DFT results

We ran optPBE-vdW on Zn2SiSe4 (Fd-3m) and found that its cell volume V is 1241 Å³ and its number of formula units Z is 8.
When NbC (P-6m2) is calculated with PBEsol, the volume of the unit cell (Z = 1) is 22.69 Å³ and the volume per atom is 11.34 Å³.
When rutile-type ZnF2 is calculated with LDA, the volume of the unit cell is 67.08 Å³ and the number of atoms in the cell is 6.
We ran MACE-MPA-0 (machine-learned potential) on Cs4TaNb3N8 (P-4) and found that its unit cell volume is 347.8 Å³ and its number of formula units Z is 1.
When CaTa2O6 (P-31m) is calculated with PBE0, the unit cell volume is 120.5 Å³ and the number of formula units Z is 1.
We ran Stillinger-Weber (force field) on HgZn5S5Se (P3m1) and found that its cell volume V (12 atoms) is 254.2 Å³.
When CaBaCs2H6 (Fm-3m) is calculated with r²SCAN, the unit cell volume is 922.8 Å³ and the number of formula units Z is 4.
When AuBa2As (Fm-3m) is calculated with SevenNet-0 (machine-learned potential), the unit cell volume is 525.8 Å³, the number of atoms in the cell is 16 and the volume per atom is 32.86 Å³.
We ran rSCAN on RbCsPtC2 (P3m1) and found that its conventional cell volume is 139.0 Å³, its number of atoms in the cell is 5 and its volume per atom is 27.81 Å³.
We ran GFN1-xTB (tight binding) on ZrTi2SnS8 (C2/m) (remark: doubtful: it relaxed to a cell whose proportions differ from the given one's by over 8%) and found that its volume of the conventional unit cell (24 atoms) is 432.4 Å³ and its volume per atom is 18.02 Å³.
We ran r²SCAN on OsLu2O5 (C2/m) and found that its conventional cell volume is 404.2 Å³ and its number of atoms in the cell is 32.
When Cd2Hg2ZnSe5 (Cm) is calculated with r²SCAN, the volume of the conventional unit cell is 555.1 Å³ and the number of formula units Z is 2.
We ran r²SCAN on Co4W2Nb5Ti (I4/mmm) and found that its cell volume is 367.5 Å³ and its number of atoms in the cell is 24.
We ran PET-OMat-S (machine-learned potential) on VWNb2O8 (Cmm2) (remark: not the ground state; doubtful: it relaxed to a cell whose proportions differ from the given one's by over 8%) and found that its volume of the conventional unit cell is 292.0 Å³ and its number of atoms in the cell is 24.
We ran HSE06 on Mo8SiGe3 (P422) and found that its conventional cell volume is 178.5 Å³, its number of formula units Z is 1 and its volume per atom is 14.88 Å³.
When Ni4Si (Cmmm) is calculated with PET-OMat-S (machine-learned potential), the unit-cell volume is 117.4 Å³, the number of atoms in the cell is 10 and the volume per atom is 11.74 Å³.
We ran r²SCAN on Be2BO3F (R-3c) and found that its conventional cell volume (hexagonal axes, Z = 6) is 425.5 Å³.
We ran PBE on Rh3FeN (P4/mmm) and found that its unit cell volume (5 atoms) is 62.55 Å³.
When CdZnGe2P4 (I-4) is calculated with PBE, the cell volume is 348.1 Å³ and the number of atoms in the cell is 16.
When AuSc4AsSe2 (P2/m) is calculated with r²SCAN, the cell volume V is 166.5 Å³ and the number of formula units Z is 1.
When WMnFe (R-3m) is calculated with r²SCAN, the volume of the unit cell (hexagonal axes) is 686.3 Å³ and the number of formula units Z is 18.
We ran Stillinger-Weber (force field) on Zn3SSe2 (R3) and found that its conventional cell volume (hexagonal axes, Z = 6) is 787.0 Å³ and its volume per atom is 21.86 Å³.
We ran HSE06 on BiSr2SbO6 (R-3) and found that its conventional cell volume (hexagonal axes, 30 atoms) is 441.9 Å³.
We ran r2SCAN+D4 on Lu2Te3 (Fddd) and found that its unit cell volume is 2625 Å³ and its number of formula units Z is 16.
We ran r²SCAN on CuCo8Zr3 (R3m) and found that its volume of the conventional unit cell (hexagonal axes, Z = 3) is 481.3 Å³.
When Sr4LiSiS4 (Pban) is calculated with r²SCAN, the cell volume V (80 atoms) is 2117 Å³.
When Zr2NbN (P63/mmc) is calculated with HSE06, the unit-cell volume is 133.7 Å³, the number of atoms in the cell is 8 and the volume per atom is 16.71 Å³.
When La5Ag4Cd (P4/mmm) is calculated with PBEsol, the volume of the unit cell is 268.6 Å³ and the number of atoms in the cell is 10.
We ran r2SCAN+rVV10 on AgHf2Se4 (P63/mmc) and found that its volume of the conventional unit cell (Z = 2) is 321.3 Å³.
When B2AlP2As (P3m1) is calculated with PET-OMat-S (machine-learned potential), the unit cell volume (6 atoms) is 92.18 Å³.
We ran r²SCAN on Ag5Na3Cl8 (R-3m) and found that its unit cell volume (hexagonal axes) is 1037 Å³, its number of atoms in the cell is 48 and its volume per atom is 21.61 Å³.
When HgMgS2 (I41/amd) is calculated with MACE-MPA-0 (machine-learned potential), the cell volume is 329.0 Å³ and the number of formula units Z is 4.